Calculated properties

With r²SCAN, we obtain for RbSF₅ (Pnma) an energy above hull of 0.0 meV/atom, a cohesive energy of 3.29 eV/atom and a density of 3.07 g/cm³.
With r²SCAN+U, we obtain for Rb₃Mn₂SnF₉ (P3̄m1) an energy above hull of 61 meV/atom, a density of 4.30 g/cm³ and a formation energy with spin-orbit coupling of -2.870 eV/atom.
Calculations on CaLa2CoO6 (P-1) with r²SCAN+U yield an energy above hull of 43 meV/atom and a density of 6.13 g/cm³.
With r²SCAN, we obtain for Li₄TlSbO₆ (C2/m) an energy above hull of 20 meV/atom, a cohesive energy of 4.09 eV/atom, a density of 6.12 g/cm³ and a formation energy with spin-orbit coupling of -1.743 eV/atom.
With r²SCAN+rVV10, we obtain for RbAg₂SbCl₆ (R3) an energy above hull of 48 meV/atom, a cohesive energy of 2.93 eV/atom, a density of 3.83 g/cm³ and a formation energy with spin-orbit coupling of -1.138 eV/atom.
In experiments on ZnAl2S4 (Fd-3m), the density is 3.25 g/cm³ (spinel, experimental density). With r²SCAN, we obtain for spinel ZnAl₂S₄ an energy above hull of 0.0 meV/atom, a cohesive energy of 4.13 eV/atom and a density of 3.27 g/cm³.
With r²SCAN, we obtain for Sc2RhPuO8 (Cmmm) an energy above hull of 94 meV/atom, a cohesive energy of 5.94 eV/atom and a density of 6.42 g/cm³.
Calculations on Rb₂MoCl₆ (R3̄m) with r²SCAN+U+rVV10 yield an energy above hull of 0.0 meV/atom and a density of 3.27 g/cm³.
With r²SCAN+U, we obtain for Na₄Y₃MoO₈ (R3̄m) an energy above hull of 26 meV/atom and a density of 4.57 g/cm³.
With r²SCAN+rVV10, we obtain for Sr₁₇Ta₁₀S₄₂ (P1) an energy above hull of 0.0 meV/atom, a cohesive energy of 5.37 eV/atom, a density of 4.35 g/cm³ and a formation energy with spin-orbit coupling of -1.808 eV/atom.
Calculations on KScS2 (R-3m) with r²SCAN yield an energy above hull of 0.0 meV/atom, a cohesive energy of 4.73 eV/atom and a density of 2.68 g/cm³.
Calculations on ZnMnF₄ (Cc) with r²SCAN+U yield an energy above hull of 49 meV/atom and a density of 4.68 g/cm³.
Calculations on Ca₃Si₄P₆ (P2₁/m) with r²SCAN yield an energy above hull of 59 meV/atom, a cohesive energy of 4.20 eV/atom and a density of 2.54 g/cm³.
Calculations on Li₃NiFe₃O₈ (R3̄m) with r²SCAN+U yield an energy above hull of 44 meV/atom and a density of 4.37 g/cm³.
Calculations on HgNpCl₅ (P1̄) with r²SCAN+rVV10 yield an energy above hull of 72 meV/atom, a cohesive energy of 3.48 eV/atom, a density of 4.90 g/cm³ and a formation energy with spin-orbit coupling of -1.729 eV/atom.
Calculations on Rb₂CaMgBr₆ (Fm3̄m) with r²SCAN+rVV10 yield an energy above hull of 25 meV/atom, a cohesive energy of 3.47 eV/atom and a density of 3.66 g/cm³.